First-principles data

| Crystal | Symmetry | Method | Magnetic moment per formula unit [μB] |
|---|---|---|---|
| orthorhombic HNiRb | Cmcm | DFT (LDA) | 0.09 |
| tetragonal AlH5K2 | P4/mmm | HSEsol | 0.00 |